Q: What does r²SCAN give for Nb7Si8PO32 (Fmm2, no. 42) (remark: the magnetic order is undecided)?
A: The net moment per formula unit is 2.00 μB.

Q: What does r²SCAN give for TlBa2NbO6 (C2/m, no. 12)?
A: The total magnetic moment is 0.00 μB per formula unit.

Q: What does PBE give for ZrB6 (Pm-3m, no. 221)?
A: The magnetic moment is 0.00 μB/formula unit.

Task: estimate the r²SCAN result for Na3Dy2(BO3)3 (C2, no. 5) (remark: 4f moments left out).
Answer: total spin moment 0.00 μB/formula unit

Q: What does r²SCAN give for La12YCo7 (R-3)?
A: The magnetic moment is 0.00 μB/formula unit.

Q: What does r²SCAN give for Sc3ZrNi (C2/m, no. 12)?
A: The total magnetic moment per formula unit is 0.59 μB.

Q: What does r2SCAN+rVV10 give for TlSbO3 (C2/m, no. 12)?
A: The net moment per formula unit is 0.00 μB.

Q: What does r²SCAN give for Nb4V12SiB9 (P4/mcc)?
A: The magnetic moment is 0.00 μB per formula unit.

Q: What does PBE+U give for Zn2CrGaO5 (P63/mmc, no. 194) (remark: another spin order may be lower)?
A: The total spin moment is 3.00 μB/formula unit.

Q: What does r2SCAN+rVV10 give for AcBN2 (R-3c, no. 167)?
A: The total spin moment is 0.00 μB per formula unit.

Q: What does PBE+U give for LiLa4VO8 (Cmmm, no. 65)?
A: The net moment per formula unit is 0.00 μB.

Q: What does r²SCAN give for Cs2RbMoO3F3 (R3m, no. 160)?
A: The magnetic moment per formula unit is 0.00 μB.

Q: What does r²SCAN give for NaGaSi2O6 (P-4, no. 81)?
A: The total spin moment per formula unit is 0.00 μB.

Task: estimate the r2SCAN+rVV10 result for Be2WO4N3F2 (Cmc21).
Answer: total magnetic moment 0.00 μB/formula unit

Q: What does revTPSS give for Sc4CN (P2/m)?
A: The net moment is 0.00 μB/formula unit.

Q: What does GAM give for ZrFeSb (P63mc) (remark: other calculations of this phase find no net moment)?
A: The magnetic moment is 1.51 μB/formula unit.

Task: estimate the r²SCAN result for Re2RuB2 (P63/mmc, no. 194).
Answer: total magnetic moment 0.00 μB per formula unit

Q: What does r²SCAN give for LuCoC2 (P4/nmm)?
A: The magnetic moment per formula unit is 0.00 μB.

Q: What does PBEsol give for Ba2AlGe2 (C2/m)?
A: The magnetic moment is 0.00 μB/formula unit.

Task: estimate the vdW-DF-cx result for PbBi2Se4 (R-3m).
Answer: net magnetic moment 0.00 μB per formula unit

Task: estimate the PBE result for Sc3TiVSi4 (P21, no. 4).
Answer: magnetic moment 0.00 μB per formula unit

Q: What does BEEF-vdW give for Na2ScO2F (P-3m1, no. 164)?
A: The total magnetic moment per formula unit is 0.00 μB.

Q: What does PBEsol give for SmLa (R-3m, no. 166) (remark: another spin order may be lower)?
A: The magnetic moment is 6.40 μB per formula unit.

Task: estimate the r²SCAN result for GeW2Si3O14 (P2, no. 3).
Answer: total magnetic moment 0.00 μB per formula unit